Calculated properties

formula; symmetry; method; remark; result
RuOsAu3Al3; P4mm; DFT-PBEsol; -; "volume of the unit cell 118.2 Å³; number of formula units Z 1"
Cr2CeSi2C; P4/mmm, no. 123; DFT-r2SCAN; -; "volume of the unit cell 85.62 Å³; number of formula units Z 1; volume per atom 14.27 Å³"
BiScBa2O6; R-3, no. 148; TPSS; -; "volume of the unit cell (hexagonal axes) 448.5 Å³; number of formula units Z 3"
Mn3Fe; Pm-3m, no. 221; DFT-r2SCAN; doubtful; "volume of the unit cell 41.23 Å³; number of formula units Z 1"
VRh3Zn2; P4/mmm; DFT-r2SCAN; -; "volume of the unit cell 80.52 Å³; number of atoms in the cell 6"
ceria (CeO2); Fm-3m; DFT-PBEsol; -; "volume of the unit cell 157.3 Å³; number of atoms in the cell 12"
Ca2Cs2PSb; P4mm, no. 99; r2SCAN0; -; "volume of the unit cell 234.3 Å³; number of formula units Z 1"
GaRu2Mn; R-3m, no. 166; DFT-r2SCAN; -; volume of the unit cell (hexagonal axes, Z = 3) 158.6 Å³
Pb2CoTi6; P-62m, no. 189; DFT-r2SCAN; -; "volume of the unit cell 163.3 Å³; number of atoms in the cell 9; volume per atom 18.15 Å³"
Ru4MnGe3; I4/mmm, no. 139; optB88-vdW; -; "volume of the unit cell 222.7 Å³; number of formula units Z 2"
jeppeite (Ti6K2O13); C2/m, no. 12; DFT-r2SCAN; -; volume of the unit cell (42 atoms) 533.0 Å³
RuTi3; Pm-3n, no. 223; PET-MAD-S 1.6 (machine-learned potential); -; volume of the unit cell (Z = 2) 125.5 Å³
Fe6Ge2P; P-62m; DFT-PBEsol; -; "volume of the unit cell 104.2 Å³; number of atoms in the cell 9"
TiSnPb2O6; R3m, no. 160; SevenNet-l3i5 (machine-learned potential); -; volume of the unit cell (hexagonal axes, Z = 3) 405.8 Å³
Al2Y2SrGe2Te3; R3m, no. 160; DFT-r2SCAN; -; "volume of the unit cell (hexagonal axes) 876.0 Å³; number of atoms in the cell 30; volume per atom 29.20 Å³"
Cu3Sc3Sb4; I-43d, no. 220; r2SCAN+rVV10; -; volume of the unit cell (Z = 4) 789.6 Å³